magnesium yttrium copper phosphide (MgYCuP2) [Cm] by MACE-MPA-0 (machine-learned potential) -> volume of the unit cell (10 atoms) 191.8 Å³
RbCsGe2F6 [Pm] by DFT-r2SCAN -> volume of the conventional unit cell 212.6 Å³, number of formula units Z 1